* PbCd3S4 (space group Cc): PBE0 (remark: doubtful: it includes the strain energy of another functional's geometry) configurational energy (Pm ordering taken as zero) -4.762 meV per atom